Sr2MgAu3Al4 (space group P-4m2)
functional: r²SCAN
ε$_2$^inter(0.5 eV): 71
ε$_2$^inter(0.75 eV): 43
ε$_2$^inter(1 eV): 21
ε$_2$^inter(1.25 eV): 16
ε$_2$^inter(1.5 eV): 15
ε$_2$^inter(2 eV): 13

intermetallic Sc$_3$CoSn (space group P6$_3$/mmc)
functional: r²SCAN
ε$_2$^inter(0.5 eV): 46
ε$_2$^inter(0.75 eV): 31
ε$_2$^inter(1 eV): 27
ε$_2$^inter(1.25 eV): 20
ε$_2$^inter(1.5 eV): 21
ε$_2$^inter(2 eV): 22

AgIn2Ga9 (space group P4/mmm)
functional: r²SCAN
ε$_2$^inter(0.5 eV): 228
ε$_2$^inter(0.75 eV): 115
ε$_2$^inter(1 eV): 68
ε$_2$^inter(1.25 eV): 45
ε$_2$^inter(1.5 eV): 43
ε$_2$^inter(2 eV): 21

barium nickel arsenide BaNi$_9$As$_5$ (space group P6$_3$/mmc)
functional: r²SCAN
ε$_2$^inter(0.5 eV): 46
ε$_2$^inter(0.75 eV): 32
ε$_2$^inter(1 eV): 23
ε$_2$^inter(1.25 eV): 24
ε$_2$^inter(1.5 eV): 24
ε$_2$^inter(2 eV): 17

intermetallic Y$_3$In$_2$Al$_4$ (space group C2/m)
functional: r²SCAN
ε$_2$^inter(3 eV): 17
ε$_2$^inter(5 eV): 6.7

intermetallic Nb$_3$WMo$_4$ (space group P4/mmm)
functional: r²SCAN
ε$_2$^inter(0.5 eV): 26
ε$_2$^inter(0.75 eV): 31
ε$_2$^inter(1 eV): 31
ε$_2$^inter(1.25 eV): 32
ε$_2$^inter(1.5 eV): 33
ε$_2$^inter(2 eV): 20

intermetallic RuAgZn (space group P4/nmm)
functional: r²SCAN
ε$_2$^inter(3 eV): 21
ε$_2$^inter(5 eV): 6.6

LuPt2Cu3 (space group R3m)
functional: r²SCAN
ε$_2$^inter(3 eV): 10
ε$_2$^inter(5 eV): 9.1

iron cobalt silicide Fe$_4$CoSi (space group P4/mmm)
functional: r²SCAN
ε$_2$^inter(3 eV): 17
ε$_2$^inter(5 eV): 6.3

intermetallic La$_4$NiPt$_2$ (space group C2/m)
functional: r²SCAN
ε$_2$^inter(3 eV): 9.2
ε$_2$^inter(5 eV): 7.9

Y$_6$Sb$_3$As$_2$Te (space group C2/m)
functional: r2SCAN+rVV10
ε$_2$^inter(3 eV): 11
ε$_2$^inter(5 eV): 10

titanium rhodium silicide TiRh$_5$Si (space group P4/mmm)
functional: r²SCAN
ε$_2$^inter(3 eV): 26
ε$_2$^inter(5 eV): 7.3

cobalt gold antimonide CoAuSb$_2$ (space group P$\bar{3}$m1)
functional: r²SCAN
ε$_2$^inter(0.5 eV): 40
ε$_2$^inter(0.75 eV): 34
ε$_2$^inter(1 eV): 29
ε$_2$^inter(1.25 eV): 27
ε$_2$^inter(1.5 eV): 28
ε$_2$^inter(2 eV): 20

Ba2PdPt3Sb4 (space group P-4m2)
functional: r²SCAN
ε$_2$^inter(3 eV): 8.4
ε$_2$^inter(5 eV): 7.8

Remeika phase Sr$_3$Rh$_4$Sn$_{13}$
functional: r²SCAN
ε$_2$^inter(3 eV): 18
ε$_2$^inter(5 eV): 7.0

titanium zinc telluride Ti$_6$ZnTe$_2$ (space group P$\bar{6}$2m)
functional: r²SCAN
ε$_2$^inter(3 eV): 13
ε$_2$^inter(5 eV): 8.3

scandium rhodium gallium germanide Sc$_2$Rh$_2$Ga$_3$Ge (space group Cm)
functional: r²SCAN
ε$_2$^inter(3 eV): 12
ε$_2$^inter(5 eV): 9.4

intermetallic ScMgNiPt (space group F$\bar{4}$3m)
functional: r²SCAN
ε$_2$^inter(3 eV): 9.9
ε$_2$^inter(5 eV): 7.0

rhodium germanide Rh$_3$Ge (space group I4/mcm)
functional: r²SCAN
ε$_2$^inter(3 eV): 18
ε$_2$^inter(5 eV): 8.0

intermetallic BaPd$_2$Al (space group P6$_3$/mmc)
functional: r²SCAN
ε$_2$^inter(0.5 eV): 93
ε$_2$^inter(0.75 eV): 35
ε$_2$^inter(1 eV): 19
ε$_2$^inter(1.25 eV): 12
ε$_2$^inter(1.5 eV): 8.9
ε$_2$^inter(2 eV): 6.9

intermetallic LaGa$_2$ (space group P6/mmm)
functional: r²SCAN
ε$_2$^inter(3 eV): 15
ε$_2$^inter(5 eV): 9.3

aluminum silicide Al$_5$Si (space group P$\bar{6}$2m)
functional: r²SCAN
ε$_2$^inter(0.5 eV): 179
ε$_2$^inter(0.75 eV): 146
ε$_2$^inter(1 eV): 104
ε$_2$^inter(1.25 eV): 60
ε$_2$^inter(1.5 eV): 38
ε$_2$^inter(2 eV): 19

intermetallic Sc$_3$Ir (space group Cmcm)
functional: r²SCAN
ε$_2$^inter(3 eV): 9.8
ε$_2$^inter(5 eV): 7.1

Ca2Ir2GaGe3 (space group Cm)
functional: r²SCAN
ε$_2$^inter(0.5 eV): 43
ε$_2$^inter(0.75 eV): 33
ε$_2$^inter(1 eV): 27
ε$_2$^inter(1.25 eV): 22
ε$_2$^inter(1.5 eV): 19
ε$_2$^inter(2 eV): 13

intermetallic Zr$_4$NiGa$_3$ (space group Pmm2)
functional: r²SCAN
ε$_2$^inter(3 eV): 11
ε$_2$^inter(5 eV): 8.0

intermetallic PtAu$_3$ (space group C2/m)
functional: r²SCAN
ε$_2$^inter(3 eV): 9.7
ε$_2$^inter(5 eV): 5.5

intermetallic Cu$_{10}$Al$_3$ (space group P6$_3$/m)
functional: r²SCAN
ε$_2$^inter(3 eV): 6.1
ε$_2$^inter(5 eV): 6.8

lithium copper fluoride Li$_3$Cu$_4$F$_{12}$ (space group Im$\bar{3}$)
functional: r²SCAN
ε$_2$^inter(3 eV): 0.34
ε$_2$^inter(5 eV): 0.65

intermetallic Rh$_3$Sn$_2$ (space group P$\bar{3}$m1)
functional: r²SCAN
ε$_2$^inter(3 eV): 11
ε$_2$^inter(5 eV): 6.9

intermetallic Mn$_3$Ru (space group Cmcm)
functional: r²SCAN
ε$_2$^inter(3 eV): 20
ε$_2$^inter(5 eV): 8.1

yttrium aluminum silicide Y$_3$AlSi$_3$ (space group Cmcm)
functional: r²SCAN
ε$_2$^inter(3 eV): 15
ε$_2$^inter(5 eV): 9.9

intermetallic V$_5$Mo$_4$Co (space group P4/mmm)
functional: r²SCAN
ε$_2$^inter(3 eV): 25
ε$_2$^inter(5 eV): 15